According to r2SCAN, Y2CrTeO8 in Cmmm has an average volume per atom of 13 Å3/atom.

According to PBEsol, intermetallic Ba<sub>3</sub>Zn<sub>2</sub>Ga in C2/c, #15 has an average vacancy-set energy of 1.11 eV.